{"formula": "YbCa2SrSb2O", "sg": "I4mm", "xc": "r²SCAN+rVV10", "energy above hull [meV/atom]": 26, "cohesive energy [eV/atom]": 4.31, "states at Fermi level [per eV per atom]": 0.10, "unenhanced Sommerfeld coefficient [mJ/(mol K²)]": 1.68, "density [g/cm³]": 5.44, "formation energy with spin-orbit coupling [eV/atom]": -1.861}
{"formula": "IrVTaTi", "sg": "F-43m", "xc": "DFT (r2SCAN)", "energy above hull [meV/atom]": 55, "cohesive energy [eV/atom]": 6.67, "states at Fermi level [per eV per atom]": 0.59, "unenhanced Sommerfeld coefficient [mJ/(mol K²)]": 5.52, "density [g/cm³]": 12.8, "formation energy with spin-orbit coupling [eV/atom]": -0.569}
{"formula": "Ba2Pd4Sn3As", "sg": "P-4m2", "xc": "DFT (r2SCAN)", "energy above hull [meV/atom]": 48, "cohesive energy [eV/atom]": 4.06, "states at Fermi level [per eV per atom]": 0.49, "unenhanced Sommerfeld coefficient [mJ/(mol K²)]": 11.5, "density [g/cm³]": 7.87, "formation energy with spin-orbit coupling [eV/atom]": -0.746}
{"formula": "Hf2VS3Se3", "sg": "R3", "xc": "PBEsol+DMFT", "electronic heat capacity coefficient γ [mJ/(mol K²)]": 53.937}
{"formula": "1T-VS2", "case": "-1.5% (10-10) biaxial strain", "xc": "PBEsol+DMFT", "electronic heat capacity coefficient γ [mJ/(mol K²)]": 7.095}
{"formula": "GdFeB4", "sg": "Pbam", "xc": "r²SCAN, harmonic, at constant volume", "harmonic heat capacity at 298 K by r2SCAN [J/(mol K)]": 98.4}
{"formula": "Au4CoRu4", "sg": "I4/mmm", "case": "-1.2% (100) biaxial strain", "xc": "PBEsol+DMFT", "electronic heat capacity coefficient γ [mJ/(mol K²)]": 74.673}
{"formula": "NbYAsO", "sg": "P4/nmm", "case": "(100) surface, thickness t = 3.9 Å", "xc": "PBEsol+DMFT", "electronic heat capacity coefficient γ [mJ/(mol K²)]": 6.104}
{"formula": "amorphous Al0.64Zn0.36O1.32", "xc": "r²SCAN+rVV10", "remark": "a learned potential made the glass", "vibrational entropy at 300 K [k_B per atom]": 2.01, "zero-point energy [meV/atom]": 80.8}
{"formula": "RhMnHf2", "sg": "Fm-3m", "case": "(110) surface, thickness t = 4.5 Å", "xc": "PBEsol+DMFT", "electronic heat capacity coefficient γ [mJ/(mol K²)]": 37.576}
{"formula": "PtCr4W", "sg": "F-43m", "xc": "DFT (r2SCAN)", "energy above hull [meV/atom]": 332, "cohesive energy [eV/atom]": 4.43, "states at Fermi level [per eV per atom]": 1.12, "unenhanced Sommerfeld coefficient [mJ/(mol K²)]": 15.78, "density [g/cm³]": 12.79, "formation energy with spin-orbit coupling [eV/atom]": 0.177}
{"formula": "AlCu3", "sg": "I4/mmm", "xc": "DFT (r2SCAN)", "lowest optical phonon at the zone centre (negative if imaginary) [cm⁻¹]": 153.7, "mean linear thermal expansion coefficient at 300 K [10⁻⁶/K]": 14.10, "mean Grüneisen parameter at 300 K": 1.985, "heat capacity at constant pressure at 300 K [J/(mol K)]": 95.56, "entropy at 298.15 K [J/(mol K)]": 119.96, "measured": "AlCu3 (phase not stated): heat capacity = 97.24 J/(mol K) (290 to 373 K, mean over 17-100 C)"}
{"formula": "Au2AgCuBa4O8", "sg": "I4/mmm", "case": "under 2.5 GPa", "xc": "PBEsol+DMFT", "electronic heat capacity coefficient γ [mJ/(mol K²)]": 30.06}
{"formula": "Ti2Au3", "sg": "P4/nmm", "case": "(100) surface, 6.7 Å film", "xc": "PBEsol+DMFT", "electronic heat capacity coefficient γ [mJ/(mol K²)]": 22.240}
{"formula": "AgTa3", "sg": "Pm-3n", "xc": "DFT-PBEsol", "lowest optical phonon at the zone centre (negative if imaginary) [cm⁻¹]": 76.06, "mean linear thermal expansion coefficient at 300 K [10⁻⁶/K]": 7.960, "mean Grüneisen parameter at 300 K": 2.006, "heat capacity at constant pressure at 300 K [J/(mol K)]": 101.56, "entropy at 298.15 K [J/(mol K)]": 166.80}
{"formula": "CuY2Te", "sg": "Cmcm", "xc": "r²SCAN+rVV10", "energy above hull [meV/atom]": 45, "cohesive energy [eV/atom]": 4.71, "states at Fermi level [per eV per atom]": 0.45, "unenhanced Sommerfeld coefficient [mJ/(mol K²)]": 4.28, "density [g/cm³]": 6.08, "formation energy with spin-orbit coupling [eV/atom]": -0.874}